First-principles data

Pb4Zr3TiO12 in P1 / r2SCAN meta-GGA (remark: signs depend on the cell's orientation) / Pockels coefficient (r63): 1.77 pm/V / Pockels coefficient (r53): 1.10 pm/V / Pockels coefficient (r52): 0.75 pm/V / Pockels coefficient (r62): -0.71 pm/V / Pockels coefficient (r21): -0.64 pm/V / Pockels coefficient (r31): -0.13 pm/V
Ag2MgSnS4 in P-42m / r2SCAN meta-GGA (remark: signs depend on the cell's orientation) / Pockels coefficient (r41): 1.34 pm/V / Pockels coefficient (r63): 0.09 pm/V
paralstonite BaCa(CO3)2 / r2SCAN meta-GGA (remark: signs depend on the cell's orientation) / Pockels coefficient (r11): 0.51 pm/V / Pockels coefficient (r41): -0.13 pm/V
TeSe3O in P1 / r2SCAN and r2SCAN+rVV10 (remark: signs depend on the cell's orientation) / Pockels coefficient (r11): 15.2 pm/V / Pockels coefficient (r32): 11.0 pm/V / Pockels coefficient (r42): 10.2 pm/V / Pockels coefficient (r22): 5.05 pm/V / Pockels coefficient (r43): 4.59 pm/V / Pockels coefficient (r62): 2.38 pm/V
GaGeAsS in P3m1 / r2SCAN and r2SCAN+rVV10 (remark: signs depend on the cell's orientation) / Pockels coefficient (r33): -1.62 pm/V / Pockels coefficient (r51): -1.11 pm/V / Pockels coefficient (r13): -0.56 pm/V / Pockels coefficient (r22): -0.54 pm/V
Hf3GeO8 in I-42m / r2SCAN meta-GGA (remark: signs depend on the cell's orientation) / Pockels coefficient (r41): -1.50 pm/V / Pockels coefficient (r63): -1.08 pm/V
Cd2ZnTe2Se in Cmc21 / r2SCAN and r2SCAN+rVV10 (remark: signs depend on the cell's orientation) / Pockels coefficient (r33): 4.34 pm/V / Pockels coefficient (r13): -2.18 pm/V / Pockels coefficient (r23): -2.15 pm/V / Pockels coefficient (r42): -1.98 pm/V / Pockels coefficient (r51): -1.94 pm/V
Ag3TaSe2S2 in Cmm2 / r2SCAN and r2SCAN+rVV10 (remark: signs depend on the cell's orientation) / Pockels coefficient (r33): 0.70 pm/V / Pockels coefficient (r51): -0.52 pm/V / Pockels coefficient (r23): 0.30 pm/V / Pockels coefficient (r13): -0.26 pm/V / Pockels coefficient (r42): 0.13 pm/V
verneite (Na2Ca3Al2F14) / r2SCAN meta-GGA (remark: signs depend on the cell's orientation) / Pockels coefficient (r41): 0.30 pm/V
BaAu2GeSe2S2 in C2 / r2SCAN and r2SCAN+rVV10 (remark: signs depend on the cell's orientation) / Pockels coefficient (r12): 1.34 pm/V / Pockels coefficient (r41): -0.23 pm/V
BaMg3GeN4 in Cm / r2SCAN meta-GGA (remark: signs depend on the cell's orientation) / Pockels coefficient (r42): 0.97 pm/V / Pockels coefficient (r23): -0.87 pm/V / Pockels coefficient (r11): -0.28 pm/V / Pockels coefficient (r33): 0.23 pm/V
In3AsTeSe2 in Cm / r2SCAN and r2SCAN+rVV10 (remark: signs depend on the cell's orientation) / Pockels coefficient (r21): 1.63 pm/V / Pockels coefficient (r33): -0.95 pm/V / Pockels coefficient (r51): -0.55 pm/V / Pockels coefficient (r13): -0.09 pm/V